DFT results

Ru3ZrC in R-3m, rhombohedral was studied in DFT (PBEsol), where its cell volume (hexagonal axes) equals 198.8 Å³ and its number of formula units Z equals 3.
MoLaO4 in C2/c, monoclinic was studied in DFT (r2SCAN), where its cell volume (24 atoms) equals 329.5 Å³.
Within r²SCAN+rVV10, CdLa2Te4 in I-42d, tetragonal is found to have a cell volume V (28 atoms) of 896.0 Å³.
FeOCl in Imm2 was studied in r²SCAN+U, where its conventional cell volume equals 348.8 Å³ and its number of atoms in the cell equals 18.
Within DFT (r2SCAN), Ni2FeP2 in P-4m2, tetragonal is found to have a volume of the unit cell (Z = 1) of 58.65 Å³ and a volume per atom of 11.73 Å³.
V2CsF6 in Imma, orthorhombic was studied in r²SCAN+U, where its unit cell volume (36 atoms) equals 578.9 Å³.
Within hybrid DFT (HSE06), RuTiSr2O6 in P4/mmm, tetragonal (remark: doubtful: a missing or small moment may come from starting with too little spin, or none) is found to have a unit cell volume (Z = 1) of 118.4 Å³.
InBiAu in F-43m, cubic was studied in DFT (PBEsol), where its volume of the conventional unit cell (Z = 4) equals 311.6 Å³ and its volume per atom equals 25.96 Å³.
Within rev-vdW-DF2, Sn3S5Te in P3m1 is found to have a unit cell volume of 219.3 Å³ and a number of atoms in the cell of 9.
Within DFT (r2SCAN), Hf8C3N4 in C2/m, monoclinic is found to have a cell volume of 382.2 Å³ and a number of atoms in the cell of 30.
Within MACE-MPA-0 (machine-learned potential), Ca2CdSbBi in Cmc21, orthorhombic is found to have a unit cell volume (Z = 4) of 612.2 Å³.
perovskite praseodymium scandate was studied in DFT (r2SCAN), where its cell volume V equals 263.0 Å³ and its number of atoms in the cell equals 20.
Within PBE+U, Sr2FeIrO6 in C2/m is found to have a cell volume V (40 atoms) of 524.4 Å³ and a volume per atom of 13.11 Å³.
Within DFT (r2SCAN), La4PSe3 in I4/mmm is found to have a unit cell volume (16 atoms) of 452.8 Å³.
ordered HgS0.8Se0.2 in R3m, rhombohedral was studied in DFT (r2SCAN), where its unit cell volume (hexagonal axes) equals 801.6 Å³ and its number of atoms in the cell equals 30.
Within DFT (r2SCAN), Sc7C2Bi3 in Cmmm is found to have a volume of the conventional unit cell (Z = 2) of 488.2 Å³.